Simulation summary

* rock-salt aluminium nitride: r²SCAN magnetic moment 0.00 μB/formula unit
* IrSbZn2 (Cmcm, #63): r2SCAN+rVV10 magnetic moment per formula unit 0.00 μB
* Al2BiAs (I-42d): r2SCAN+rVV10 net moment per formula unit 0.00 μB
* AsH6LiO6 (R3, #146): r2SCAN+rVV10 magnetic moment 0.00 μB per formula unit
* Ir3Ge7-type trimolybdenum heptaantimonide: RPBE total magnetic moment 0.00 μB/formula unit
* GeSiZr (Cmcm, #63): r²SCAN magnetic moment 0.00 μB/formula unit
* CsS3V2 (Cmcm, #63): r2SCAN+rVV10 total spin moment per formula unit 0.00 μB
* CaFeNiP2 (I-4m2, #119): r²SCAN total magnetic moment 0.00 μB/formula unit
* Mn3Ru3In2C2 (P4mm): RPBE (remark: another spin order may be lower) total magnetic moment per formula unit 7.13 μB
* Ca4P2Se (R-3m, #166): r²SCAN M_tot 0.00 μB per formula unit
* O4SnTi2 (P-4, #81): r2SCAN+U+rVV10 (remark: the magnetic order is undecided) total magnetic moment per formula unit 0.20 μB
* GaPrSi (Cmcm, #63): r²SCAN (remark: 4f moments left out) total spin moment 0.00 μB/formula unit
* CaSn4Te5 (I4/mmm, #139): r2SCAN+rVV10 magnetic moment per formula unit 0.00 μB
* BaSb2 (P21/m, #11): r2SCAN+rVV10 net magnetic moment 0.00 μB/formula unit
* Co3F12Mn (P-1, #2): r2SCAN+U M_tot 6.00 μB per formula unit
* I4LaSr (C2/c, #15): r2SCAN+rVV10 total magnetic moment 0.00 μB per formula unit
* Cr3V5 (P4/mmm, #123): r²SCAN total magnetic moment 1.17 μB per formula unit
* C14H14MnN2O5S2 (C2/c): r2SCAN+rVV10 total spin moment 5.00 μB/formula unit
* VO(AsO4) (Pnma): r2SCAN+rVV10 net moment 0.00 μB/formula unit
* Er2NiSb2 (R3m): r²SCAN (remark: 4f moments left out) total spin moment 0.00 μB per formula unit
* Fe2HfLuO6 (P21, #4): r2SCAN+U magnetic moment 0.00 μB per formula unit
* CuInN4SiSn2 (Cc, #9): r2SCAN+rVV10 magnetic moment 0.00 μB/formula unit
* CrB-type nickel monoboride: r²SCAN net moment m per formula unit 0.00 μ_B
* NaNbO2 (P63/mmc): HSE06 net moment per formula unit 0.00 μB